Compound	Symmetry	Method	Λ50 at 300 K (phonon BTE, r2SCAN) [nm]	τ_4ph⁻¹/τ_tot⁻¹ for heat-carrying modes (r2SCAN-BTE, T = 300 K) [%]
SrGaN	P4/nmm	r²SCAN	3.5	25.9
double perovskite MnNiO6Sc2	-	r²SCAN	21.9	15.5
AlCu2S3	Cc	r²SCAN	186.7	13.3
Se4Sn3	R-3m	r²SCAN+rVV10	12.9	8.4